crystal & symmetry & functional & result \\
\hline
tetragonal ZnCdSe$_{2}$ & No. 115 & DFT-PBEsol & conventional cell volume 100.7 Å³; number of formula units Z 1 \\
tetragonal NiLiP & No. 129 & vdW-DF3-opt1 & cell volume (Z = 2) 78.40 Å³; volume per atom 13.07 Å³ \\
tetragonal InCs$_{3}$Br$_{4}$ & No. 139 & r2SCAN-L & volume of the unit cell 720.6 Å³; number of atoms in the cell 16 \\
Ge(NH3)Br2 & Cm & r2SCAN+rVV10 & unit-cell volume (Z = 2) 253.8 Å³; volume per atom 18.13 Å³ \\
tetragonal Zr$_{2}$Ta$_{5}$ & No. 139 & DFT-PBEsol & cell volume V (14 atoms) 264.8 Å³ \\
Na7LiTe & P4/nmm & DFT-PBE & unit cell volume (18 atoms) 611.8 Å³; volume per atom 33.99 Å³ \\
hexagonal RhPt$_{3}$ & No. 187 & DFT (LDA) & cell volume V (Z = 1) 57.64 Å³; volume per atom 14.41 Å³ \\
monoclinic W$_{3}$Ge$_{2}$Si$_{4}$ & No. 12 & DFT (LDA) & unit cell volume 246.9 Å³; number of formula units Z 2; volume per atom 13.72 Å³ \\
triclinic Ti$_{3}$Cr$_{2}$GeO$_{11}$ & No. 2 & r2SCAN+U & unit cell volume 344.8 Å³; number of atoms in the cell 34 \\
tetragonal NpNa$_{4}$O$_{5}$ & No. 87 & DFT-r2SCAN & unit cell volume (20 atoms) 257.3 Å³ \\
tetragonal HfCo$_{2}$Si$_{2}$ & No. 139 & DFT (LDA) & volume of the unit cell (Z = 2) 127.3 Å³ \\
InSb3SSe5 & Cm & PET-OMAD-S+D3(BJ) (machine-learned potential) & cell volume 479.9 Å³; number of formula units Z 2 \\
trigonal Zr$_{4}$CSb$_{2}$P & No. 164 & DFT-r2SCAN & unit cell volume 157.2 Å³; number of atoms in the cell 8 \\
orthorhombic BaGe & No. 63 & DFT (LDA) & unit-cell volume (8 atoms) 243.3 Å³ \\
orthorhombic Al$_{4}$HgZnPt$_{10}$ & No. 71 & DFT-PBEsol & unit cell volume 472.8 Å³; number of formula units Z 2 \\
Cr2RuO6 & P42/mnm & DFT-PBE & unit cell volume 179.8 Å³; number of atoms in the cell 18; volume per atom 9.990 Å³ \\